amorphous iron-silicon-boron (76 at.% Fe, 13 at.% Si and 11 at.% B); r2SCAN (remark: a learned potential made the glass); dens. 7.008 g/cm³; mean coordination number 12.231; mean bond length ⟨d⟩ 2.513 Å; formation energy per atom (E_form) -0.033 eV atom⁻¹
Sc9Zr4Re23 (P31m); r2SCAN; crystallographic density Dx 13.37 g/cm³; energy relative to competing phases 16 meV/atom; cohesive energy Ec 6.82 eV atom⁻¹; DOS(EF) 0.60 per eV per atom
amorphous Ni56W44; r2SCAN (remark: a learned potential made the glass); dens. 14.586 g/cm³; mean coordination number 12.327; mean bond length ⟨d⟩ 2.636 Å; formation energy per atom (E_form) 0.176 eV atom⁻¹
Gd3Co4Ge4 (I-43m); r2SCAN; crystallographic density Dx 8.64 g/cm³; energy relative to competing phases 39 meV/atom; cohesive energy Ec 4.75 eV atom⁻¹; DOS(EF) 0.38 per eV per atom
amorphous Ta16.6Ge7.6Si4.2Nb1.8O69.7; r²SCAN+rVV10 (remark: a learned potential made the glass); dens. 5.729 g/cm³; tensile modulus 78.181 GPa; average cation coordination number 5.017; mean bond length ⟨d⟩ 1.871 Å; formation energy per atom (E_form) -2.698 eV atom⁻¹
Mg2GdCu (I4/mmm); PBEsol; crystallographic density Dx 5.571 g/cm³; average distance from each atom to its closest neighbor 2.966 Å; a 4.832 Å; c 6.878 Å; average nearest-neighbor distance at the 8-coordinate Cu site 2.966 Å
NbAg8 (I4/mmm); PBEsol; crystallographic density Dx 10.48 g/cm³; average distance from each atom to its closest neighbor 2.841 Å; a 8.794 Å; c 3.916 Å; average nearest-neighbor distance at the 12-coordinate Nb site 2.865 Å
V6NiPt (Pm-3); r2SCAN; crystallographic density Dx 8.862 g/cm³; average distance from each atom to its closest neighbor 2.389 Å; a 4.715 Å; average nearest-neighbor distance at the 14-coordinate V site 2.740 Å
Ba2BiTaO6 (C2/m); r2SCAN; crystallographic density Dx 8.01 g/cm³; energy relative to competing phases 10 meV/atom; cohesive energy Ec 5.91 eV atom⁻¹
amorphous germanium-antimony-tellurium-selenium (46 at.% Ge, 22 at.% Sb, 15 at.% Te and 17 at.% Se); r²SCAN+rVV10 (remark: a learned potential made the glass); dens. 5.396 g/cm³; tensile modulus 37.180 GPa; mean coordination number 3.227; mean bond length ⟨d⟩ 2.622 Å; formation energy per atom (E_form) 0.043 eV atom⁻¹
W4PtGaS8 (F-43m); r2SCAN; crystallographic density Dx 8.185 g/cm³; average distance from each atom to its closest neighbor 2.286 Å; a 10.07 Å; average nearest-neighbor distance at the 4-coordinate Pt site 2.192 Å
NaLiBeF4 (Pnma); r2SCAN; crystallographic density Dx 2.54 g/cm³; energy relative to competing phases -1 meV/atom; cohesive energy Ec 4.72 eV atom⁻¹
amorphous Ti10.2La9.2Zr7.9W5.6O67; r²SCAN+rVV10 (remark: a learned potential made the glass); dens. 5.616 g/cm³; tensile modulus 86.042 GPa; average cation coordination number 6.275; mean bond length ⟨d⟩ 2.171 Å; formation energy per atom (E_form) -3.321 eV atom⁻¹
thortveitite-type Ca2As2O7 (C2/m); r²SCAN+rVV10; crystallographic density Dx 3.63 g/cm³; energy relative to competing phases 20 meV/atom; cohesive energy Ec 5.08 eV atom⁻¹
SnTa2MoS6 (P6_322); PBEsol; crystallographic density Dx 6.36 g/cm³; energy relative to competing phases -12 meV/atom
amorphous W76Al18Nb6; r2SCAN (remark: a learned potential made the glass); dens. 15.284 g/cm³; mean coordination number 12.59; mean bond length ⟨d⟩ 2.858 Å; formation energy per atom (E_form) 0.282 eV atom⁻¹